At the r2SCAN+U level, francium cobalt fluoride (Fr$_{2}$CoF$_{5}$) (Pmmm, orthorhombic) shows a unit-cell volume of 182.3 Å³ and a number of atoms in the cell of 8. According to DFT-r2SCAN, Ho$_{2}$C$_{2}$Te (C2/m, monoclinic) has a unit-cell volume of 194.8 Å³ and a number of formula units Z of 2.